formula & symmetry & system & method & result \\
\hline
Fe13Ge3 & Pm-3m & Pd substituting for Fe (site 4 of 4), 7.69% Pd & PBEsol+DMFT & largest paramagnetic-state d-shell local moment at long times 2.453 μB; instantaneous d-shell moment (maximum over sites) 2.676 μB \\
MnIr3O8 & R-3m & - & PBEsol+DMFT & largest paramagnetic-state d-shell local moment at long times 3.118 μB; instantaneous d-shell moment (maximum over sites) 3.302 μB \\
YCo2Ag & P4/mmm & - & PBEsol+DMFT & largest paramagnetic-state d-shell local moment at long times 0.740 μB; instantaneous d-shell moment (maximum over sites) 1.509 μB; mass enhancement factor 2.339 \\
Co5Ni & Cmmm & - & PBEsol+DMFT & largest paramagnetic-state d-shell local moment at long times 0.954 μB; instantaneous d-shell moment (maximum over sites) 1.664 μB; mass enhancement factor 2.485 \\
Pd3In & Pm-3m & - & PBEsol+DMFT & largest paramagnetic-state d-shell local moment at long times 0.032 μB; instantaneous d-shell moment (maximum over sites) 0.672 μB; mass enhancement factor 1.053 \\
rhombohedral RbCrF6 & R-3, #148 & - & PBEsol+DMFT & largest paramagnetic-state d-shell local moment at long times 0.997 μB; instantaneous d-shell moment (maximum over sites) 1.662 μB \\
trigonal LiCrTe2 & P-3m1, #164 & - & PBEsol+DMFT & largest paramagnetic-state d-shell local moment at long times 3.315 μB; instantaneous d-shell moment (maximum over sites) 3.523 μB \\
trigonal MoTaSeTe3 & P3m1, #156 & - & PBEsol+DMFT & largest paramagnetic-state d-shell local moment at long times 0.094 μB; instantaneous d-shell moment (maximum over sites) 1.808 μB; mass enhancement factor 1.007 \\
AuCuFe2O4 & P-6m2 & +2.4% biaxial strain in the (0001) plane & PBEsol+DMFT & largest paramagnetic-state d-shell local moment at long times 4.760 μB; instantaneous d-shell moment (maximum over sites) 4.783 μB \\
tetragonal Ta3Mo & P4/nmm, #129 & - & PBEsol+DMFT & largest paramagnetic-state d-shell local moment at long times 0.110 μB; instantaneous d-shell moment (maximum over sites) 1.716 μB; mass enhancement factor 1.030 \\
hexagonal CrN2 (chromium dinitride) & P-6m2, #187 & - & PBEsol+DMFT & largest paramagnetic-state d-shell local moment at long times 0.024 μB; instantaneous d-shell moment (maximum over sites) 1.821 μB \\
NbWC & P4/nmm & - & PBEsol+DMFT & largest paramagnetic-state d-shell local moment at long times 0.052 μB; instantaneous d-shell moment (maximum over sites) 1.667 μB; mass enhancement factor 1.033 \\
monoclinic HfMoW2O10 & Cm, #8 & - & PBEsol+DMFT & largest paramagnetic-state d-shell local moment at long times 0.939 μB; instantaneous d-shell moment (maximum over sites) 1.722 μB \\
monoclinic Pd2Ni3In2 & C2/m, #12 & - & PBEsol+DMFT & largest paramagnetic-state d-shell local moment at long times 0.322 μB; instantaneous d-shell moment (maximum over sites) 1.010 μB; mass enhancement factor 1.813 \\
monoclinic PtNi2Ag3O6 & C2/m, #12 & neutral nickel-on-silver antisite defect (Ni(Ag)) (site 1 of 2), 36 atoms per supercell & PBEsol+DMFT & largest paramagnetic-state d-shell local moment at long times 1.818 μB; instantaneous d-shell moment (maximum over sites) 1.891 μB \\
cubic WCo3 & Pm-3n, #223 & - & PBEsol+DMFT & largest paramagnetic-state d-shell local moment at long times 0.545 μB; instantaneous d-shell moment (maximum over sites) 1.508 μB; mass enhancement factor 2.008 \\
cubic Sc2Ti6N & Fm-3m, #225 & -3% strain applied along the [001] axis & PBEsol+DMFT & largest paramagnetic-state d-shell local moment at long times 0.236 μB; instantaneous d-shell moment (maximum over sites) 1.677 μB; mass enhancement factor 1.243 \\
MgFeIr2 & Fm-3m & (110) surface, 4.3 Å film & PBEsol+DMFT & largest paramagnetic-state d-shell local moment at long times 2.267 μB; instantaneous d-shell moment (maximum over sites) 2.603 μB \\
orthorhombic CaRuN3 & Cmcm, #63 & - & PBEsol+DMFT & largest paramagnetic-state d-shell local moment at long times 0.108 μB; instantaneous d-shell moment (maximum over sites) 1.571 μB; mass enhancement factor 1.079 \\
tetragonal FePt4Zn & P4/mmm, #123 & -3% (001) biaxial strain & PBEsol+DMFT & largest paramagnetic-state d-shell local moment at long times 2.569 μB; instantaneous d-shell moment (maximum over sites) 2.812 μB \\
orthorhombic Ta5CoRu5Pt & Imm2, #44 & strained +6.75% in shear between [010] and [001] & PBEsol+DMFT & largest paramagnetic-state d-shell local moment at long times 0.270 μB; instantaneous d-shell moment (maximum over sites) 1.502 μB; mass enhancement factor 1.143 \\
cubic Ta7Co & Im-3m, #229 & same cell size and shape as V7Co & PBEsol+DMFT & largest paramagnetic-state d-shell local moment at long times 0.113 μB; instantaneous d-shell moment (maximum over sites) 1.426 μB; mass enhancement factor 1.038 \\
orthorhombic TiNbO4(100) slab & Pmma, #51 & slab thickness = 7.8 Å & PBEsol+DMFT & largest paramagnetic-state d-shell local moment at long times 0.859 μB; instantaneous d-shell moment (maximum over sites) 1.498 μB \\
tetragonal Y5CoHg4 & P4/mmm, #123 & under 2 GPa & PBEsol+DMFT & largest paramagnetic-state d-shell local moment at long times 0.694 μB; instantaneous d-shell moment (maximum over sites) 1.579 μB; mass enhancement factor 1.299 \\
rhombohedral PdZnO2 & R-3m, #166 & - & PBEsol+DMFT & largest paramagnetic-state d-shell local moment at long times 0.068 μB; instantaneous d-shell moment (maximum over sites) 0.948 μB; mass enhancement factor 1.073 \\
MoIrSi & Imma & - & PBEsol+DMFT & largest paramagnetic-state d-shell local moment at long times 0.098 μB; instantaneous d-shell moment (maximum over sites) 1.742 μB; mass enhancement factor 1.080 \\
trigonal VReP2 & P-3m1, #164 & - & PBEsol+DMFT & largest paramagnetic-state d-shell local moment at long times 0.200 μB; instantaneous d-shell moment (maximum over sites) 1.823 μB; mass enhancement factor 1.158 \\
orthorhombic RhNiAg4 & Pmmm, #47 & - & PBEsol+DMFT & largest paramagnetic-state d-shell local moment at long times 0.604 μB; instantaneous d-shell moment (maximum over sites) 1.163 μB \\
triclinic MnSnF6 & P-1, #2 & - & PBEsol+DMFT & largest paramagnetic-state d-shell local moment at long times 4.903 μB; instantaneous d-shell moment (maximum over sites) 4.913 μB \\
monoclinic Co2PdPt2 & C2/m, #12 & - & PBEsol+DMFT & largest paramagnetic-state d-shell local moment at long times 1.440 μB; instantaneous d-shell moment (maximum over sites) 1.853 μB; mass enhancement factor 3.067 \\
Cr4GeC2As & P-6m2 & N substituting for C, 1 in 8 & PBEsol+DMFT & largest paramagnetic-state d-shell local moment at long times 0.635 μB; instantaneous d-shell moment (maximum over sites) 2.048 μB \\
antiperovskite FeCo3N & - & +1.2% strain applied along the [110] axis & PBEsol+DMFT & largest paramagnetic-state d-shell local moment at long times 2.817 μB; instantaneous d-shell moment (maximum over sites) 2.937 μB \\